{"formula": "CaH4As2O8", "sg": "P-1", "case": "(010) surface, ending in half a plane of H over H and O, from the bulk band edges", "xc": "DFT-HSE06", "surface ionization energy [eV]": 8.88}
{"formula": "YMoO3 (001)", "sg": "Pnma, No. 62", "case": "film thickness 10.4 Å", "xc": "HISS", "remark": "not the ground state", "surface ionization energy [eV]": 3.71}